First-principles data

- BaIr(PO4)2 (space group C2/m, no. 12): DFT-r2SCAN shear modulus of elasticity 38.4 GPa, Young's modulus (Y) 98.2 GPa, Poisson's ratio 0.28, D_calc 5.27 g/cm³, incompressibility K 63.7 GPa, universal anisotropic index 0.85
- La2YCuO6 (space group P2/m): DFT-PBEsol hole effective mass (harmonic mean over directions) 2.299 mₑ, highest Γ-point phonon frequency of the simulation cell 634.9 1/cm
- B2AsP(110) (space group I-42d, no. 122): DFT-r2SCAN specific surface energy 1.83 J m⁻²
- antipovite (Cu5O2(PO4)2): DFT-r2SCAN elastic stiffness constant C45 -8.9 GPa, elastic stiffness constant C46 5.7 GPa, elastic stiffness constant C56 0.7 GPa
- PtSeTe on WSSe: r²SCAN+rVV10 with HSE06 band edges conduction-band offset (PtSeTe minus WSSe) -0.391 eV
- La3Sb2Te (space group P-3m1), on the lattice of Y3Sb2Te: SG4 computed E_g 0.00 eV
- Hf2V3Rh (space group R-3m, no. 166), neutral Rh-on-Hf antisite (Rh(Hf)), supercell of 24 atoms: MS0 density of states within about 0.4 eV of the Fermi energy 0.998 states/eV per atom
- HfRh4Zn2Si (space group P4/mmm, no. 123): DFT (LDA) formation energy from the elements -0.80 eV/atom
- Ni8Ir2Ge (space group C2/m, no. 12): DFT-r2SCAN largest site-resolved magnetic moment 0.64 μ_B, μ_0M_s 0.43 T, abs((N_↑ − N_↓)/(N_↑ + N_↓)) at E_F 52 %, energy gain of the FM state over the most stable alternative spin configuration 7 meV per magnetic atom
- Zr4Ru (space group I4/m, no. 87): DFT-r2SCAN D_calc 7.47 g/cm³, formation energy ΔE_cp relative to the most competing phases 22 meV/atom, cohesive energy (E_coh) 6.08 eV/atom, DOS at E_F 1.11 per eV per atom
- CsTlI2 (space group P4/mmm): r²SCAN+rVV10 ab-plane hole mass 0.76 mₑ, hole effective mass along the c axis 2.6 mₑ
- YScB12 (space group P4/mmm): DFT-r2SCAN bare Drude plasma energy 4.79 eV, lowest principal unscreened plasma frequency 4.54 eV, lowest plasmon excitation energy 1.73 eV, transparency window width above the plasmon energy 0.00 eV, α_s (opaque sample) 53 %, visible transmittance T_vis at a film thickness of 10 nm 61 %
- BaMgSe2 (space group Cmcm, no. 63): r²SCAN+rVV10 magnetic moment per atom 0.00 μ_B/atom
- InSbTe2 (space group R-3m): r²SCAN+rVV10 D_calc 6.52 g/cm³, formation energy ΔE_cp relative to the most competing phases 89 meV/atom, cohesive energy (E_coh) 2.81 eV/atom, DOS at E_F 0.05 per eV per atom
- ordered SnSe0.75Te0.25 (space group Pm, no. 6): rev-vdW-DF2 D_calc 6.090 g/cm³, mean nearest-neighbor separation 2.811 Å, lattice parameter along the a axis 4.564 Å, cell parameter along the b axis 4.264 Å, lattice parameter c 11.76 Å, β (conventional cell) 90.04 deg
- Si2N2O (space group Cmc21), Al on Si's site next to interstitial H: DFT-r2SCAN (0/2-) level relative to the valence band maximum 4.04 eV
- BaSr3Sb2O (space group I4mm): HSE06 + SOC intrinsic S at 600 K -165 uV/K, intrinsic S at 900 K -154 uV/K
- Ac2NiNpO8 (space group P-1, no. 2): r²SCAN+U V/N 15.0 Å³ per atom
- CaNiO2 (space group Pmmn, no. 59): r²SCAN+U D_calc 4.61 g/cm³
- NiZrF6 (space group R-3, no. 148): r²SCAN+U phonon free energy F_ph(50 K) 51 meV/atom, phonon free energy F_ph(100 K) 49 meV/atom, phonon free energy F_ph(200 K) 36 meV/atom, phonon free energy F_ph(298 K) 15 meV/atom, phonon free energy F_ph(600 K) -90 meV/atom, phonon free energy F_ph(1000 K) -286 meV/atom
- Ca3Zn4Sn2 (space group C2/m): DFT-r2SCAN density of states at the Fermi level with spin-orbit coupling 0.30 per eV per atom
- AgAl3As2Se2 (space group P-4m2, no. 115), vacancy on the Ag sublattice (VAg), in the growth regime where the defect forms most readily: r²SCAN with HSE06 band edges (remark: further charges may be stable) formation energy at the VBM for charge state -1 1.06 eV
- ordered Cd0.8Zn0.2S (space group R3m, no. 160), vacancy on the Zn sublattice (VZn): r²SCAN with HSE06 band edges (remark: further charges may be stable) no. of unpaired electrons for defect charge +2 0.00, no. of unpaired electrons for defect charge 0 0.00, no. of unpaired electrons for defect charge -1 1, no. of unpaired electrons for defect charge -2 0.00
- ordered W0.6Mo0.4N (space group Cm, no. 8), biaxially strained by +1% in the (001) plane, cell otherwise fixed: DFT-PBEsol density of states within about 0.2 eV of the Fermi energy 0.526 states/eV per atom, elastic strain energy 5.404 meV/atom, average in-plane stress (tensile positive) 8.800 GPa
- Ag2BiGaO4 (space group P-3m1, no. 164): DFT (LDA) effective mass of electrons 0.38 mₑ
- CsIn3O5 (space group Pnma, no. 62): DFT-r2SCAN elastic stiffness constant C44 40.1 GPa, elastic stiffness constant C55 26.2 GPa, elastic stiffness constant C66 30.4 GPa
- NaLaCoWO6 (space group P21): r²SCAN+U (remark: without LO-TO splitting) highest phonon wavenumber at q = 0 (without LO–TO splitting) 860 1/cm
- Nb2Ir2GaSb (space group I-42d, no. 122), H in an interstitial position (H(i)), in the growth regime where the defect forms most readily: r²SCAN with HSE06 band edges formation energy at the VBM for charge state +1 0.55 eV, formation energy at the VBM for charge state 0 1.52 eV, formation energy at the VBM for charge state -1 3.06 eV
- C10H18 (space group P2_1/c, no. 14): r²SCAN+rVV10 electron density-of-states effective mass 3.5 mₑ, effective density of states in the conduction band at 300 K 1.7e+20 cm^-3, CB1–CB2 separation 0.00 eV, m_h* 3.5 mₑ, valence-band density-of-states effective mass 8.1 mₑ, valence band effective density of states N_v at 300 K 5.7e+20 cm^-3
- Y4S5 (space group I4/m, no. 87): r²SCAN+rVV10 reflectance difference between polarizations at 633 nm 16 points, average interband ε_2 from 800 to 2500 nm 5.4, volume-normalized absorption cross-section of a small spherical particle in water, averaged over λ = 700–1350 nm 30.2 μm² per μm³, volume-normalized absorption cross-section of a small spherical particle in water, averaged over λ = 400–700 nm 11.1 μm² per μm³
- Ca2VO4Cl (space group Pbcm, no. 57), Ca-on-vanadium antisite (Ca(V)): r²SCAN with HSE06 band edges (0/2-) level relative to the valence band maximum 2.32 eV, (0/2-) level's depth below the conduction band minimum 2.61 eV, (2-/3-) level relative to the valence band maximum 3.05 eV, (2-/3-) level's depth below the conduction band minimum 1.88 eV
- BaTiNiAs2 (space group I-4m2, no. 119): r²SCAN + SOC VB spin splitting 0.00 meV, coefficient α of the SOC-induced valence-band spin splitting 0.07 eV Å, SOC-induced conduction-band spin splitting 16 meV